Computed values

crystal; symmetry; functional; elongation of the equilibrium crystal shape; particle flatness (Wulff model); Wulff area ratio A_{hkl}/A_total for the dominant form [%]; average surface energy of the equilibrium crystal shape [J/m²]; E_f of a 5 nm nanoparticle [eV atom⁻¹]; ECS sphericity
Ni5Ga6; Immm; r²SCAN; 1; 1.01; 45; 1.279; -0.241; 0.94
1T-zirconium(IV) telluride; -; r²SCAN+rVV10; 1; 3.219; 54; 0.36; -0.947; 0.75